At the DFT (r2SCAN) level, Au3Pd12Ge (P4/mmm) shows an elastic constant (C11) of 200 GPa, an elastic constant (C12) of 163 GPa, an elastic constant (C13) of 164 GPa, an elastic constant (C33) of 208 GPa, an elastic constant (C44) of 64.8 GPa and an elastic constant (C66) of 56.1 GPa. According to r2SCAN+rVV10, P63/mmc MoS2(0001) on P4/nmm SnO(001) has a work of separation of 0.279 J/m², a shortest distance across of 3.81 Å and an interface dipole of 0.327 eV.